Simulation summary

At the MACE-MPA-0 (machine-learned potential) level, cubic ZrFeRhGa (space group F-43m) shows a volume of the conventional unit cell of 241.1 Å³ and a number of formula units Z of 4.